Simulation summary

Mg8Cd7SnTe4Se12 in P1 was studied in HSEsol, where its formation energy equals -0.94 eV/atom.
Within DFT-r2SCAN, Ga2AlN3 in Imm2 is found to have a formation energy of -0.97 eV/atom.
Within DFT-PBEsol, Cs3Ta2BiO9 in P-3m1 is found to have a formation energy of -2.02 eV/atom.
Within DFT-r2SCAN, Y3ScO6 in Ia-3 is found to have a formation energy of -3.84 eV/atom.
ordered CrBr0.5Cl1.5 in Pm was studied in r2SCAN+U+rVV10, where its formation energy equals -1.25 eV/atom.
Within r2SCAN+D3(BJ), Hf4ZnP in I422 is found to have a formation energy of -0.69 eV/atom.
Within r2SCAN-L, GaAl3N3Sb in P3m1 (remark: doubtful: it includes the strain energy of another functional's geometry) is found to have a formation energy of -1.00 eV/atom.
MgZn3Se4 in P-43m was studied in mBEEF, where its formation energy equals -0.90 eV/atom.
Within r2SCAN+rVV10, Rb2Mg2S3 in C2/m is found to have a formation energy of -1.56 eV/atom.
Within r2SCAN+rVV10, SrPtBi3 in Pmn2_1 is found to have a formation energy of -0.48 eV/atom.
Sc2(SeO3)3·3H2O in R3c was studied in DFT-r2SCAN, where its formation energy equals -1.59 eV/atom.
Within r2SCAN+rVV10, Tl3ScSe3 in P2_1/m is found to have a formation energy of -1.01 eV/atom.
InAl3P2As2 in Amm2 was studied in DFT (LDA), where its formation energy equals -0.44 eV/atom.
FrGdCuS3 in Cmcm was studied in r2SCAN+rVV10, where its formation energy equals -1.47 eV/atom.
La2PdSi in P2_1/m was studied in DFT-r2SCAN, where its formation energy equals -0.79 eV/atom.
Within DFT-HSE06, TiNb3Co2Si4 in C2 is found to have a formation energy of -0.66 eV/atom.
Within DFT-r2SCAN, La10Au3As8O10 in I4/m is found to have a formation energy of -2.47 eV/atom.
KGa2W6N9 in P-6 was studied in DFT-r2SCAN, where its formation energy equals -0.44 eV/atom.
AgAu10Ga2 in Fmmm was studied in DFT-r2SCAN, where its formation energy equals -0.01 eV/atom.
Within DFT-r2SCAN, SrRhAs2 in Imm2 is found to have a formation energy of -0.90 eV/atom.
LiSr2MnH6 in Fm-3m was studied in DFT-r2SCAN, where its formation energy equals -0.49 eV/atom.
Within optB86b-vdW, Sc6IrAg5 in Cmmm (remark: doubtful: it includes the strain energy of another functional's geometry) is found to have a formation energy of -0.44 eV/atom.
Within DFT-r2SCAN, MoNi in Cmcm is found to have a formation energy of 0.02 eV/atom.
Cd4SnS5 in R-3m was studied in DFT (LDA) (remark: doubtful: the reference from which the result counts may be unsound), where its formation energy equals -0.58 eV/atom.